DFT results

Ti2W7N10 [I4/mmm] by DFT-r2SCAN -> calculated density 12.08 g/cc, cohesive energy E_c 6.75 eV atom⁻¹, density of states at the Fermi level 0.20 per eV per atom
Ag₁₆Al₁₅S₈SbSe₂₄ [#1] by r2SCANh -> net magnetization 0.00 μ_B/atom
Al2GeO5 [Cc] by DFT-r2SCAN -> calculated density 4.75 g/cc, energy relative to competing phases 28 meV per atom, cohesive energy E_c 5.87 eV atom⁻¹
GaMgZn [#107] by DFT-PBEsol -> lowest ω_opt(Γ) (< 0 if imaginary) 121.6 cm^-1
C₂IrTa₄ [#63] by DFT-r2SCAN -> interband imaginary permittivity ε″ at 0.5 eV 82, interband imaginary permittivity ε″ at 0.75 eV 57, interband imaginary permittivity ε″ at 1 eV 41, interband imaginary permittivity ε″ at 1.25 eV 28, interband imaginary permittivity ε″ at 1.5 eV 25, interband imaginary permittivity ε″ at 2 eV 21
CrPt [P4/mmm], -3% uniaxial strain along [001] by DFT-PBEsol -> DOS near E_F (about ±0.4 eV) 1.001 states/eV per atom, maximum spin magnetic moment on a single atom 1.803 μB, energy relative to the unstrained structure 14.23 meV per atom, tension-positive uniaxial stress -10.36 GPa; vs measured: unstrained CrPt (CuAu (L1_0) type, P4/mmm): ordered moment 2.24 μB (for Cr, 298 K, neutron diffraction)
Bi₂MnO₈Pt [#65] by DFT-r2SCAN -> formation energy -1.09 eV atom⁻¹
AlCsH₂ [#63] by DFT-HSE06 -> lattice parameter a 6.072 angstrom, unit-cell edge length b 13.03 angstrom, c lattice constant 4.852 angstrom, calculated density 2.800 g/cc, average nearest-neighbor distance 2.009 angstrom